DFT results

| crystal | symmetry | theory | remark | result |
|---|---|---|---|---|
| BaSrOs2O6 | P4/mmm | r2SCAN meta-GGA | - | magnetic moment 0.00 μB/formula unit |
| Cu2AlS3 | Cc | r2SCAN meta-GGA | - | magnetic moment 0.00 μB/formula unit |
| NiNbTe2 | Pmna, orthorhombic | DFT (PBE) | - | magnetic moment 0.00 μB per formula unit |
| La5Ni4P5 | R-3m, rhombohedral | DFT (PBE) | - | net magnetic moment 0.00 μB per formula unit |
| MnI2 | P4/mmm | PBE+D3(BJ) | not the ground state | magnetic moment 4.86 μB/formula unit |
| FeCoPt2 | I4/mmm, tetragonal | r2SCAN meta-GGA | - | net magnetic moment 5.99 μB per formula unit |
| BaPb2F6 | P-3m1 | r2SCAN+U | - | total magnetic moment 0.00 μB/formula unit |
| Na4Ag3BaF12 | Im-3, cubic | r2SCAN meta-GGA | - | total magnetic moment per formula unit 3.0 μB |
| grattarolaite (Fe3O3(PO4)) | - | r2SCAN+U+rVV10 | - | total spin moment 0.00 μB/formula unit |
| Sc4TiO8 | Amm2, orthorhombic | DFT-LDA | - | magnetic moment 0.00 μB/formula unit |
| Rb2CrH5 | P4/mmm, tetragonal | r2SCAN meta-GGA | not the ground state | total magnetic moment 3.00 μB/formula unit |
| EuSn2 | P-3m1 | PBEsol+SOC | another spin order may be lower | total spin moment 6.93 μB per formula unit |
| Tl2GaAlTe4 | I-42m, tetragonal | r2SCAN meta-GGA | - | total spin moment per formula unit 0.00 μB |
| K4MoPtF12 | R-3m, rhombohedral | PBE+U | another spin order may be lower | net magnetic moment 2.00 μB/formula unit |
| Lu4Ni2PbGe4 | C2/m, monoclinic | r2SCAN meta-GGA | - | magnetic moment 0.00 μB per formula unit |
| Mg3Zn2O5 | P3m1, trigonal | r2SCAN meta-GGA | - | total spin moment 0.04 μB/formula unit |
| YIrGe2 | Immm, orthorhombic | r2SCAN meta-GGA | - | net moment 0.00 μB/formula unit |
| Cu4SeS3 | R-3m, rhombohedral | r2SCAN+rVV10 | - | net magnetic moment 0.00 μB/formula unit |
| ErHTe | P-6m2, hexagonal | r2SCAN+rVV10 | 4f moments left out | net magnetic moment 0.00 μB/formula unit |
| UPt7Hg2 | C2/m, monoclinic | r2SCAN meta-GGA | - | magnetic moment 0.00 μB/formula unit |
| BaSrZr2SeS5 | P21/m, monoclinic | r2SCANh | - | magnetic moment 0.00 μB/formula unit |
| Rb2K2BaAs2 | Pnma, orthorhombic | r2SCAN+rVV10 | - | total spin moment 0.00 μB per formula unit |
| LiSrN | P63/mmc, hexagonal | r2SCAN+rVV10 | - | net moment per formula unit 0.00 μB |
| terbium scandate | Pnma, orthorhombic | r2SCAN meta-GGA | 4f moments left out | net magnetic moment 0.00 μB per formula unit |
| Ni5Cu7 | Cmmm | DFT (PBEsol) | - | net magnetic moment 1.13 μB per formula unit |
| Fe6Ga2B | P-62m, hexagonal | HSE06 hybrid DFT | - | magnetic moment 16.06 μB per formula unit |
| Li4Ta3Mo4Re3N16 | Amm2, orthorhombic | DFT (PBEsol) | - | net moment 0.00 μB/formula unit |
| GdO(OH) | P21 | r2SCAN+rVV10 | - | magnetic moment 0.00 μB per formula unit |
| CuMg2ScTe4 | I-4, tetragonal | r2SCAN+rVV10 | - | total magnetic moment 0.00 μB per formula unit |
| titanium monoboride | Pnma, orthorhombic | DFT (PBEsol) | - | net magnetic moment per f.u. 0.00 Bohr magnetons |
| FeIr4Cd3 | P4/mmm, tetragonal | r2SCAN-L | another spin order may be lower | magnetic moment 4.30 μB/formula unit |
| Li2SnTeO6 | Pnn2, orthorhombic | r2SCAN meta-GGA | - | total spin moment 0.00 μB/formula unit |